{"compound": "NbTaCr2C4", "space_group": "R-3m", "method": "PET-OMat-S (machine-learned potential)", "unit-cell volume (hexagonal axes, 24 atoms) [Å³]": 242.3, "volume per atom [Å³]": 10.10}
{"compound": "scheelite-type NaO4I", "method": "r²SCAN", "remark": "doubtful", "unit-cell volume [Å³]": 330.7, "number of atoms in the cell": 24}